Calculated properties

tetragonal Zn6Te5Se (P-4m2) by LDA -> unit-cell volume 316.6 Å³, number of formula units Z 1
tetragonal BeZn3O4 (P-4m2) by PBEsol -> unit cell volume (Z = 1) 82.95 Å³